Within r2SCAN meta-GGA, cubic YScNi4 in F-43m, no. 216 is found to have an average atomic basin volume of yttrium from Bader analysis of 14.1 Å^3, an average atomic basin volume of scandium from Bader analysis of 11.1 Å^3 and an average atomic basin volume of nickel from Bader analysis of 15.0 Å^3.
Within LC-ωPBE, tetragonal ordered KNa0.5Li0.5S in P-4m2, no. 115 is found to have a calculated electronic band gap of 9.05 eV.
Within r2SCAN+rVV10, amorphous hafnium aluminum silicon oxynitride (Al/(Hf+Al+Si) = 0.2, Si/(Hf+Al+Si) = 0.15, N/(N+O) = 0.5) (remark: a learned potential made the glass) is found to have a harmonic vibrational heat capacity per unit mass at 100 K of 0.119 J/(g K), a harmonic vibrational heat capacity per unit mass at 150 K of 0.179 J/(g K), a harmonic vibrational heat capacity per unit mass at 200 K of 0.229 J/(g K), a harmonic vibrational heat capacity per unit mass at 250 K of 0.269 J/(g K), a harmonic vibrational heat capacity per unit mass at 300 K of 0.299 J/(g K) and a harmonic vibrational heat capacity per unit mass at 400 K of 0.341 J/(g K).
Within r2SCAN+rVV10 with HSE06 band edges, Ag on Cd's site in CdS in P63mc (site 2b at 1/3 2/3 0.83) (remark: further charges may be stable) is found to have an E(0/-) - E_VBM of 0.96 eV and an E_CBM - E(0/-) of 1.21 eV.
Within DFT (PBEsol), AgBi2S3F in P21/m is found to have a formation energy per atom of -0.67 eV atom⁻¹.
Within PBEsol+DMFT, a (100) slab of tetragonal ZrTiSi in P4/nmm, no. 129 (3.8 Å thin film) is found to have a largest local d moment surviving at long times in the paramagnet of 0.387 Bohr magnetons, a max. d-shell μ_inst of 1.690 Bohr magnetons and a quasi-particle mass in units of the bare band mass of 1.200.
orthorhombic Zr2CSi in Pmn21, no. 31 was studied in r2SCAN meta-GGA, where its calculated electronic band gap equals 0.00 eV.
a-Si0.59Ge0.24Al0.17O1.92 was studied in r2SCAN+rVV10 (remark: a learned potential made the glass; this method failed its lab check; its conductivities tend to be low), where its Allen–Feldman κ at 100 K equals 0.421 W/mK, its Allen–Feldman κ at 150 K equals 0.563 W/mK, its Allen–Feldman κ at 200 K equals 0.657 W/mK, its Allen–Feldman κ at 250 K equals 0.724 W/mK, its Allen–Feldman κ at 400 K equals 0.841 W/mK and its Allen–Feldman κ at 500 K equals 0.883 W/mK.
An O-site vacancy in tetragonal KNaNdTaO5 in P4/nmm, no. 129 (crystallographic position 8j, x/a = 0.02, y/b = 0.02, z/c = 0.67) was studied in r2SCAN with HSE06 band edges (remark: further charges may be stable; 4f levels left out), where its E(2+/+) - E_VBM equals 3.62 eV, its E_CBM - E(2+/+) equals 1.35 eV, its E(+/0) - E_VBM equals 3.79 eV and its E_CBM - E(+/0) equals 1.18 eV.
tetragonal VFe9Al2 in P4/mmm, no. 123 was studied in r2SCAN meta-GGA, where its worst-axis ρ_0λ equals 25.8 ×10⁻¹⁶ Ω m² and its spin polarization of the current equals 20 %.
orthorhombic InSnF5 in Immm, no. 71 was studied in r2SCAN meta-GGA, where its energy above hull (E_hull) equals 83 meV per atom, its crystal binding energy relative to isolated atoms equals 3.99 eV atom⁻¹, its volumetric mass density equals 4.35 g/cm^3 and its SOC-corrected formation energy equals -2.544 eV atom⁻¹.
Sr3Au2Ga9 in Immm was studied in r2SCAN meta-GGA, where its calculated band gap in the presence of spin-orbit coupling equals 0.00 eV.
Within r2SCAN+rVV10, K2ScNpSe4 in P2/m is found to have a Sc magnetic moment of 0.03 Bohr magnetons and a Np magnetic moment of 3.70 Bohr magnetons.
Within r2SCAN meta-GGA, orthorhombic PdGeSe in Pca21, no. 29 is found to have a number of 4p electrons per selenium atom in filled states of 4.4 and a barycentre of the filled part of the Se 4p band referenced to the Fermi energy of -3.33 eV.
Within r2SCAN meta-GGA, Zn at the La position in a-O-La-Si (18.2 at.% La and 18.2 at.% Si, balance O) (average over sites) (remark: the same calculation in HSE06 failed its lab check; a learned potential made the glass) is found to have an E(0/-) - E_VBM of 0.50 eV.
Within r2SCAN+D3(BJ), an atomically thin sheet of monoclinic HfSn3S4Se4 in Cm, no. 8 (number of layers: 2) is found to have a cleaving energy of 0.31 J m-2.
Conduction-band electrons in rhombohedral CaNiF6 in R-3, no. 148 was studied in HSE06 + SOC (remark: The electrons are so heavy that they may hop rather than move in bands, which the calculation assumes), where its thermopower at 300 K for a doping level of 1e+18 cm⁻³ equals -816 μV/K, its thermopower at 300 K for a doping level of 1e+19 cm⁻³ equals -618 μV/K, its thermopower at 300 K for a doping level of 1e+20 cm⁻³ equals -420 μV/K and its thermopower at 300 K for a doping level of 1e+21 cm⁻³ equals -225 μV/K.
Within r2SCAN+rVV10, triclinic Cu2C3N3H5I2 in P-1, no. 2 is found to have a number of 1s electrons per hydrogen atom in filled states of 0.6, a normalized first moment of the occupied H 1s projected density of states about the VBM of -7.59 eV, a number of 5p electrons per iodine atom in filled states of 5.5 and a normalized first moment of the occupied I 5p projected density of states about the VBM of -2.87 eV.
triclinic C56H62Ge2 in P-1, no. 2 was studied in SCAN+rVV10, where its conduction-band effective mass equals 2.08 mₑ.
Within r2SCAN meta-GGA, V3Zn3N in Fd-3m is found to have an average atomic basin volume of vanadium from Bader analysis of 10.7 Å^3, an average atomic basin volume of zinc from Bader analysis of 13.7 Å^3 and an average atomic basin volume of nitrogen from Bader analysis of 10.2 Å^3.
tetragonal Ir8Ge in I4/mmm, no. 139 was studied in DFT (PBEsol), where its DOS near E_F (about ±0.2 eV) equals 1.156 states/eV per atom.
swedenborgite NaBe4SbO7 was studied in r2SCAN meta-GGA, where its energy above hull (E_hull) equals 0.0 meV per atom, its crystal binding energy relative to isolated atoms equals 5.52 eV atom⁻¹, its volumetric mass density equals 4.29 g/cm^3 and its SOC-corrected formation energy equals -2.543 eV atom⁻¹. In the lab, NaBe4SbO7 (P63mc) shows a density of 4.29 g/cm³ (swedenborgite).
rhombohedral Y3Mn2Fe7 in R-3m, no. 166 was studied in r2SCAN meta-GGA, where its V_zz at the Mn nucleus equals -2.55 ×10²¹ V/m², its electric field gradient asymmetry η at the manganese nucleus equals 0.00, its magnitude of the Mn quadrupole coupling constant equals 20.3 MHz and its highest NQR transition frequency for Mn equals 6.10 MHz.
trigonal SrSnV2O8 in P-3m1, no. 164 was studied in r2SCAN shifted to the HSE06 gap, where its long-wavelength limit of the optical refractive index n_∞ equals 1.89, its optical dielectric constant equals 3.56, its optical constant n at 589 nm equals 1.93, its Δn(λ → ∞) equals 0.079, its birefringence Δn at 589 nm equals 0.082 and its Abbe number equals 28.
An As self-interstitial in orthorhombic SbO(AsO4) in P212121, no. 19 was studied in r2SCAN with HSE06 band edges (remark: further charges may be stable), where its full width at half maximum of the emission band at 300 K for electron capture at charge +2 equals 0.71 eV.
Within PET-MAD-S 1.6+D3(BJ) (machine-learned potential), monoclinic C5H5BrIN in P21/m, no. 11 is found to have an incompressibility of 11 GPa.
Within r2SCAN meta-GGA, Ti3Mo3Sb2 in R32 is found to have a number of 3d electrons per titanium atom in filled states of 3.0, a barycentre of the filled part of the Ti 3d band referenced to the Fermi energy of -1.70 eV, a number of 4d electrons per molybdenum atom in filled states of 5.5, a barycentre of the filled part of the Mo 4d band referenced to the Fermi energy of -2.08 eV, a number of 5s electrons per antimony atom in filled states of 1.4 and a barycentre of the filled part of the Sb 5s band referenced to the Fermi energy of -10.83 eV.
orthorhombic Nd2TiO5 in Pnma, no. 62 was studied in r2SCAN meta-GGA, where its average Nd vibrational frequency ω_av equals 141 1/cm, its average Ti vibrational frequency ω_av equals 354 1/cm and its average O vibrational frequency ω_av equals 410 1/cm.
orthorhombic BaMoON2 in C2221, no. 20 was studied in HSE06 + SOC, where its intrinsic conductivity per unit relaxation time (σ/τ) at T = 900 K equals 8.2e-05 ×10¹⁸ per Ω m s.
Zr2Se in P63/mmc (+1% biaxial strain in the (11-20) plane) was studied in GFN1-xTB (tight binding) (remark: doubtful: it relaxed to a cell whose proportions differ from the given one's by over 8%), where its frequency of the lowest Γ-point optical mode (negative values denote imaginary frequencies) equals 30.22 1/cm.
Within r2SCAN meta-GGA, monoclinic Fe3Pt4PdNi4 in Pm, no. 6 is found to have a DOS near E_F (about ±0.4 eV) of 0.659 states/eV per atom, a spin polarization P close to the Fermi level of -54.43 % and a maximum spin magnetic moment on a single atom of 3.373 Bohr magnetons.
Zn7S3Te3Se in Cm was studied in r2SCAN meta-GGA, where its conduction-band effective mass equals 0.15 mₑ.